Computed values

formula & symmetry & system & theory & magnetic moment [μB/atom] \\
\hline
LaFe(11$\bar{2}$0) slab & #166 & 7.9-Å-thick slab & r2SCAN & 0.93 \\
ordered Ta$_{0.5}$Nb$_{0.5}$Co$_2$ & #186 & - & HSE12s & 1.61 \\
CaCrF5 & C2/c & - & r²SCAN+U & 0.00 \\
HfZrPtCu & #38 & - & r2SCAN & 0.07 \\